{"formula": "AgBi₂F₈", "sg": "C2/m, No. 12", "xc": "r²SCAN", "closest Ag–F contact distance [Å]": 2.12, "closest Bi–F contact distance [Å]": 2.18}
{"formula": "Sc₅Ru₄Cd", "sg": "P4/mmm, No. 123", "xc": "r²SCAN", "reflectance trough wavelength [nm]": 440, "reflectance at the dip minimum [%]": 40}